DFT results

Calculations on As2 Sr2 Zn1 [Pmmn] with r2SCAN yield a volume of the unit cell of 271.4 Å³ and a number of atoms in the cell of 10.
Calculations on GdNi4In [F-43m] with r2SCAN yield a unit-cell volume (24 atoms) of 344.6 Å³ and a volume per atom of 14.36 Å³.
Calculations on Al1 Mo1 Ta1 W1 [Pmmm] with r2SCAN yield a unit-cell volume (8 atoms) of 127.2 Å³.
Calculations on S2 Se1 Zn3 [Pmn2₁] with LDA yield a conventional cell volume of 236.3 Å³ and a number of atoms in the cell of 12.
With MACE-MPA-0 (machine-learned potential), we obtain for F4 Hg1 Mn1 [P-43m] a volume of the conventional unit cell (6 atoms) of 116.3 Å³ and a volume per atom of 19.38 Å³.
Calculations on Ba2 O9 Sr1 Ti3 [Cmmm] with r2SCAN yield a unit cell volume of 375.4 Å³, a number of formula units Z of 2 and a volume per atom of 12.51 Å³.
Calculations on HgSnBi2 [R-3m] with r2SCAN yield a unit-cell volume (hexagonal axes, Z = 3) of 364.4 Å³ and a volume per atom of 30.37 Å³.
Calculations on Ac1 B2 O6 Y1 [C2/c] with r2SCAN yield a unit-cell volume of 499.2 Å³, a number of atoms in the cell of 40 and a volume per atom of 12.48 Å³.
Calculations on Ca1 Co1 Ge3 [I4mm] with r2SCAN yield a conventional cell volume (10 atoms) of 178.2 Å³.
Calculations on Hf2 N4 Nb1 Zr1 [P-6m2] with r2SCAN yield a unit-cell volume of 91.35 Å³, a number of formula units Z of 1 and a volume per atom of 11.42 Å³.
Calculations on Cr1 Mo1 O4 [I4₁md] with r²SCAN+U yield a cell volume V (24 atoms) of 254.4 Å³.
With r2SCAN, we obtain for γ-silicon nitride [Fd-3m] a cell volume V of 461.9 Å³, a number of atoms in the cell of 56 and a volume per atom of 8.249 Å³.